DFT results

Compound & Symmetry & Method & Superconducting gap variation over the Fermi surface (r2SCAN) [%] & Clean-limit coherence length (r2SCAN) [nm] & λ$_L$ (clean limit, r2SCAN) [nm] & Twice the first moment of the Eliashberg function α²F(ω) in r2SCAN [meV²] & Logarithmic average phonon frequency ω$_{log}$ in r2SCAN [meV] & Thermodynamic critical field H$_c$ at 0 K [mT] \\
\hline
Nb$_2$B$_2$C & R$\bar{3}$m & r²SCAN & 28 & 14 & 54 & 1906 & 29.7 & 324 \\